DFT results

Compound & Space group & Theory & Opposite-spin valence band edge below the VBM [eV] & Spin splitting between the conduction band edges [eV] \\
\hline
monoclinic CaNp(PO4)2 & C2 & r2SCAN+U & 0.39 & 0.92 \\
cubic rubidium cerium fluoride (Rb3CeF6) & Fm-3m & r2SCAN+U & 4.75 & 0.02 \\
BiFeCr2O8 & C2/m & r2SCAN+U & 0.31 & 0.72 \\
orthorhombic LiMnF4·H2O & Pnma & r2SCAN+U & 1.40 & 1.89 \\
Ag5In2F12 & C2/m & r²SCAN & 0.02 & 1.14 \\
monoclinic Co3V(PO4)4 & Pm & r2SCAN+U & 0.44 & 0.03 \\
ZnMn3F8 & C222 & r2SCAN+U & 0.25 & 0.22 \\
orthorhombic cesium silver plutonium sulfide (CsAgPuS3) & Cmcm & r2SCAN+rVV10 & 0.45 & 1.32 \\